Compound; Symmetry; Case; Functional; Result
orthorhombic sodium tetrachlorocobaltate; Pnma, #62; calculated at 300 K; r²SCAN+U; "a-axis lattice thermal conductivity 0.75 W/m·K; phonon thermal conductivity along b 1.0 W/m·K; lattice thermal conductivity κl in the c direction 1.3 W/m·K"
PbLaFe2O6; Imm2; -; r²SCAN+U; "Vzz at the Pb nucleus -5.92 ×10²¹ V/m²; EFG asymmetry parameter η at the Pb site 0.24; Vzz at the La nucleus -6.03 ×10²¹ V/m²; EFG asymmetry parameter η at the La site 0.62; absolute value of eQV_zz/h at the lanthanum nucleus 30.0 MHz; highest-frequency La NQR line 6.17 MHz"
hexagonal ZrTaNi₆; P6̄m2, #187; -; r2SCAN; "Vzz at the Zr nucleus -5.11 ×10²¹ V/m²; EFG asymmetry parameter η at the Zr site 0.00; absolute value of eQV_zz/h at the zirconium nucleus 21.8 MHz; highest-frequency Zr NQR line 6.53 MHz; Vzz at the Ta nucleus -12.5 ×10²¹ V/m²; EFG asymmetry parameter η at the Ta site 0.00"
hexagonal Tm₅Cd₃; P6₃/mcm, #193; -; r2SCAN; "density ρ 9.22 g/cm³; E_compound − E_competing phases 93 meV per atom; density of states at the Fermi level 1.05 per eV per atom"